Computed values

formula; space group; method; remark; result
ordered SrSn₂Sb₁.₅As₀.₅; Cm, No. 8; HSE06; -; volume per atom 31.5 Å³/atom
P63/mmc PtSb(10-10) on Pnma SrIn2O4(100); -; r²SCAN+rVV10; this method failed a lab check: work of separation; work of separation (WoS) 1.13 J m⁻²